Simulation summary

With r2SCAN+rVV10, we obtain for Ba$_3$P (P-31m, No. 162) a cell volume of 428.7 Å³ and a number of atoms in the cell of 8.
With HSE, we obtain for GaPd$_5$Zr (P4/mmm, No. 123) a volume of the conventional unit cell of 112.5 Å³, a number of atoms in the cell of 7 and a volume per atom of 16.06 Å³.
Calculations on AgAlNbRu (I-4m2, No. 119) with GGA-PBE yield a unit cell volume (Z = 2) of 128.2 Å³.
With PET-OMat-S (machine-learned potential), we obtain for ZrAg (R-3m) a unit cell volume (hexagonal axes, 6 atoms) of 121.3 Å³ and a volume per atom of 20.22 Å³.
Calculations on HMoNbO$_6$ (P2$_1$, No. 4) with r²SCAN yield a conventional cell volume of 201.8 Å³, a number of formula units Z of 2 and a volume per atom of 11.21 Å³.
Calculations on VNiSi3 (P2/m) with MACE-MPA-0 (machine-learned potential) yield a unit cell volume (10 atoms) of 140.3 Å³.
Calculations on Ge$_2$PdV (P2$_1$/m, No. 11) with r²SCAN yield a volume of the unit cell (8 atoms) of 126.9 Å³.
Calculations on Ir$_2$Ni$_2$Rh (Cmcm, No. 63) with r²SCAN yield a cell volume of 256.8 Å³ and a number of formula units Z of 4.